Q: What does r²SCAN+rVV10 give for orthorhombic Ba2MnInTe5 (Cmc21)?
A: The E$_{hull}$ is 71 meV/atom, the cohesion energy is 3.71 eV per atom, the density of states at the Fermi level is 0.26 per eV per atom, the Sommerfeld constant without mass enhancement is 5.49 mJ/(mol K²), the density ρ is 5.70 g/cm^3 and the formation energy per atom including spin-orbit coupling is -1.144 eV per atom.

Q: What does r2SCAN meta-GGA give for Sc$_4$Ag$_2$In$_5$ (P2/m)?
A: The E$_{hull}$ is 45 meV/atom, the cohesion energy is 3.49 eV per atom, the density of states at the Fermi level is 0.70 per eV per atom, the Sommerfeld constant without mass enhancement is 18.1 mJ/(mol K²) and the density ρ is 6.69 g/cm^3.

Q: What does r²SCAN+U give for Mn$_3$PaO$_8$ (C2/m)?
A: The E$_{hull}$ is 158 meV/atom, the density of states at the Fermi level is 0.37 per eV per atom, the Sommerfeld constant without mass enhancement is 10.4 mJ/(mol K²), the density ρ is 6.11 g/cm^3 and the formation energy per atom including spin-orbit coupling is -2.344 eV per atom.

Task: estimate the r2SCAN meta-GGA result for Ti2NiPt2CuZn2 (P-4m2).
Answer: E$_{hull}$ 40 meV/atom, cohesion energy 4.62 eV per atom, density of states at the Fermi level 0.53 per eV per atom, Sommerfeld constant without mass enhancement 10.00 mJ/(mol K²), density ρ 11.01 g/cm^3 and formation energy per atom including spin-orbit coupling -0.588 eV per atom

Q: What does r2SCAN meta-GGA give for Ti$_3$V$_2$Zn (P4/mmm)?
A: The E$_{hull}$ is 0.0 meV/atom, the cohesion energy is 4.27 eV per atom, the density of states at the Fermi level is 0.38 per eV per atom, the Sommerfeld constant without mass enhancement is 5.34 mJ/(mol K²) and the density ρ is 5.41 g/cm^3.

Q: What does r2SCAN meta-GGA give for Ti$_5$Ta$_2$FeCo$_2$ (P4/mbm)?
A: The E$_{hull}$ is 111 meV/atom, the cohesion energy is 5.45 eV per atom, the density of states at the Fermi level is 0.94 per eV per atom, the Sommerfeld constant without mass enhancement is 22.2 mJ/(mol K²), the density ρ is 8.55 g/cm^3 and the formation energy per atom including spin-orbit coupling is -0.109 eV per atom.

Task: estimate the r2SCAN meta-GGA result for Ta$_3$Nb$_4$V (P4/mmm).
Answer: E$_{hull}$ 44 meV/atom, cohesion energy 6.77 eV per atom, density of states at the Fermi level 1.29 per eV per atom, Sommerfeld constant without mass enhancement 24.24 mJ/(mol K²), density ρ 11.37 g/cm^3 and formation energy per atom including spin-orbit coupling 0.013 eV per atom

Q: What does r2SCAN meta-GGA give for SrAg$_8$Zn$_4$ (I4/mmm)?
A: The E$_{hull}$ is 0.0 meV/atom, the cohesion energy is 2.49 eV per atom, the density of states at the Fermi level is 0.34 per eV per atom, the Sommerfeld constant without mass enhancement is 10.3 mJ/(mol K²) and the density ρ is 8.69 g/cm^3.